Computed values

* Ag3CsHo2Te5 (Cmcm, orthorhombic): r²SCAN+rVV10 constant-volume specific heat (Cv, 298 K) 0.189 J g⁻¹ K⁻¹
* Se2Sn (I-42d, tetragonal): r²SCAN+rVV10 constant-volume specific heat (Cv, 298 K) 0.258 J g⁻¹ K⁻¹
* AlBa2O5Y (P21/c, monoclinic): r2SCAN constant-volume specific heat (Cv, 298 K) 0.386 J g⁻¹ K⁻¹
* PdSe3Si (C2/m, monoclinic): r²SCAN+rVV10 constant-volume specific heat (Cv, 298 K) 0.305 J g⁻¹ K⁻¹
* MnRbSb (P4/nmm, tetragonal): r²SCAN+rVV10 constant-volume specific heat (Cv, 298 K) 0.278 J g⁻¹ K⁻¹
* CaHf(AsO4)2 (I-4m2): r2SCAN constant-volume specific heat (Cv, 298 K) 0.436 J g⁻¹ K⁻¹
* F4GeZn (C2/c, monoclinic): r²SCAN+rVV10 constant-volume specific heat (Cv, 298 K) 0.618 J g⁻¹ K⁻¹
* CuGdS2 (P21/c, monoclinic): r2SCAN constant-volume specific heat (Cv, 298 K) 0.326 J g⁻¹ K⁻¹
* ZnSeO3 (Pnma): r2SCAN constant-volume specific heat (Cv, 298 K) 0.506 J g⁻¹ K⁻¹
* CaMoO5Si (C2/c, monoclinic): r²SCAN+U constant-volume specific heat (Cv, 298 K) 0.581 J g⁻¹ K⁻¹
* Mg2S3Sr (P-3m1, trigonal): r2SCAN constant-volume specific heat (Cv, 298 K) 0.593 J g⁻¹ K⁻¹
* KCu2VS4 (Ama2): r2SCAN constant-volume specific heat (Cv, 298 K) 0.516 J g⁻¹ K⁻¹